First-principles data

ordered Zr0.5Ti0.5PdSi2 (space group Pm) by r2SCAN => volume of the unit cell (8 atoms) 125.9 Å³
Li2VO2 (space group P-3m1) by r²SCAN+rVV10 => conventional cell volume (Z = 1) 42.75 Å³